Computed values

orthorhombic LuMg2O5B (Pbam) / r2SCAN+rVV10 / net moment 0.00 μB/formula unit
hexagonal Al3BeMg3Si2 (P-62m) / DFT (r2SCAN) / net moment 0.00 μB/formula unit
hexagonal Nb3Sn2S6 (P-62m) / DFT (r2SCAN) / net moment 0.00 μB/formula unit
tetragonal ZnMn (P4/mmm) / DFT (r2SCAN) (remark: another spin order may be lower) / net moment 3.70 μB/formula unit
cubic CoFeTiSi (F-43m) / DFT (r2SCAN) / net moment 0.00 μB/formula unit
CuAu-I-type Ga2SbAs / hybrid DFT (HSE06) / net moment 0.00 μB/formula unit
monoclinic Rh7La4B4 (Cm) / DFT-PBE / net moment 0.00 μB/formula unit
tetragonal V4Li3N8 (P-4) / DFT (r2SCAN) / net moment 1.00 μB/formula unit
monoclinic Ir2CaSrO6 (C2/m) / optB88-vdW / net moment 0.17 μB/formula unit
monoclinic PbLi2O3 (C2/c) / DFT (r2SCAN) / net moment 0.00 μB/formula unit
trigonal GeRu2O6 (P-31m) / DFT-PBEsol (remark: another spin order may be lower) / net moment 1.72 μB/formula unit
Lu2HgS4 (Pnma) / r2SCAN+rVV10 / net moment 0.00 μB/formula unit
ZrTiMoMn3 (P63mc) / DFT (r2SCAN) / net moment 0.00 μB/formula unit
MnCoZn2 (P4/mmm) / rMS-RPBEl (remark: another spin order may be lower) / net moment 5.00 μB/formula unit
rhombohedral Ba4Te3 (R-3m) / DFT (r2SCAN) / net moment 0.00 μB/formula unit
hexagonal Co3HoB2 (P6/mmm) / PBEsol+SOC (remark: other calculations of this phase find no net moment) / net moment 3.84 μB/formula unit
LuPt2B (P6222) / DFT (r2SCAN) / net moment 0.00 μB/formula unit
trigonal Zr12Mg3O2 (P-3c1) / DFT (r2SCAN) / net moment 0.00 μB/formula unit
rhombohedral AlRuCl6 (R-3m) / optPBE-vdW (remark: not the ground state) / net moment 0.00 μB/formula unit
orthorhombic Ir2RhCa2 (Immm) / DFT (r2SCAN) / net moment 0.00 μB/formula unit
monoclinic InAuBa6N2 (P2_1/m) / DFT (r2SCAN) / net moment 0.77 μB/formula unit
tetragonal PdKF3 (I4/mcm) / DFT (r2SCAN) / net moment 0.00 μB/formula unit
Sb8Te3 (R-3m) / vdW-DF3-opt2 / net moment 0.00 μB/formula unit
Zr8ON2 (C2/m) / DFT (r2SCAN) / net moment 0.00 μB/formula unit
hexagonal Pt4Mg9Ge (P6_3/mmc) / DFT (r2SCAN) / net moment 0.00 μB/formula unit
rhombohedral TaInHg2O6 (R-3) / DFT (r2SCAN) / net moment 0.00 μB/formula unit
orthorhombic Mn3CuCsS4 (Ima2) / DFT-PBE / net moment 0.00 μB/formula unit
CrVO4-type TiPO4 / r2SCAN+rVV10 / net moment 0.00 μB/formula unit
trigonal SrI2O6 (P-3c1) / r2SCAN+rVV10 / net moment 0.00 μB/formula unit
rhombohedral AgCo (R-3m) / DFT (r2SCAN) (remark: another spin order may be lower) / net moment 1.87 μB/formula unit
orthorhombic Pt6MnIn5 (Immm) / DFT (r2SCAN) (remark: another spin order may be lower) / net moment 4.56 μB/formula unit
monoclinic NbCrLi4O6 (C2) / r2SCAN+U / net moment 0.00 μB/formula unit